wurtzite BP (space group P63mc) by DFT (PBEsol) -> bulk modulus 170 GPa [experimental value: BP (F-43m): bulk modulus = 173 GPa]
Cu2O (space group Pn-3m), +1.5% biaxial strain in the (001) plane by DFT (PBEsol) -> lowest optical phonon at the zone centre (negative if imaginary) 64.18 cm⁻¹
ZnMgNF (space group P6̄m2, hexagonal) by HSEsol -> calculated band gap 1.00 eV
ordered Ta₀.₂₅Nb₀.₇₅C (space group Pm3̄m, cubic) by PET-OMAD-S (machine-learned potential) -> bulk modulus 278 GPa
GdCu4Al8 (space group I4/mmm) by DFT (r2SCAN) -> net moment 0.00 μB per atom
sodium nitrate (space group Cmcm, orthorhombic) by DFT (r2SCAN) -> density 1.87 g/cm³, energy above competing phases 68 meV/atom, cohesive energy 3.81 eV/atom [experimental value: NaNO3 (R-3c): density = 2260 kg/m³ (solid), cohesive energy = 1795.4 kJ/mol (298 K)]
MOF-74(Zn) with 2 out of 6 Zn atoms replaced by Mn and F on the aromatic rings by PBE-D4 -> binding of PH3 87.6 kJ/mol, density 1.35 g/cm³, largest sphere that fits 11.3 Å, largest sphere that passes 10 Å
ZnLu (space group Pm3̄m, cubic) by DFT (LDA) -> energy of formation -0.34 eV per atom
SbOF₃ (space group P1̄, triclinic) by hybrid DFT (HSE06) -> calculated least direct gap 4.42 eV
Sn₅Sb₂Te₈ (space group P3̄m1, trigonal) by r²SCAN+rVV10 -> volume 32.0 Å³ per atom
Ni₄Mn₂Ba₃As₆ (space group I4mm, tetragonal) by DFT (r2SCAN) -> volume 20.6 Å³ per atom
LiTiRhSn (space group F-43m) by DFT (r2SCAN) -> density 7.48 g/cm³, energy above competing phases -91 meV/atom, cohesive energy 4.46 eV/atom
Al₇Cu (space group P2/m, monoclinic), neutral antisite Cu on the Al sublattice (site 5 of 5), 32-atom cell, Cu-rich by DFT (PBEsol) -> defect formation energy -0.25 eV
alpha-magnesium by DFT (PBE) -> resistivity times mean free path, ρλ (along c) 8.668 10⁻¹⁶ Ω m²
ordered CdSn₀.₅Ge₀.₅As₂ (space group I4̄, tetragonal) by DFT (r2SCAN) -> calculated band gap 0.00 eV
tantalum dioxyfluoride (space group P4/mmm, tetragonal), (101) surface plane, another cut by r²SCAN+rVV10 (remark: may be polar) -> surface energy 2.79 J/m²